DFT results

Compound  Symmetry  Case  Method  Result
Th4Si3S  Cmmm  -  RPBE  DFT-RPBE adsorption energy E_ads of N -0.98 eV
Mo5As4(110) slab  No. 87  slab: large  RPBE  DFT-RPBE adsorption energy E_ads of N 0.41 eV; DFT-RPBE adsorption energy E_ads of O -0.23 eV; difference in energy of adsorption (N minus O) at the GGA-RPBE level 0.64 eV
CaNiAl4(001) slab  No. 51  -  RPBE  DFT-RPBE adsorption energy E_ads of N -1.02 eV
Li7MgBi(0001) slab  No. 156  -  RPBE  DFT-RPBE adsorption energy E_ads of N -0.48 eV